Computed values

tetragonal Hg3BeS4 [I-42m], sodium substituting for mercury / r2SCAN+rVV10, against HSE06's band edges / deepest defect transition level, from the nearer of the VBM and CBM 0.20 eV / donor transition level below the conduction band minimum 1.21 eV / acceptor CTL w.r.t. VBM 0.20 eV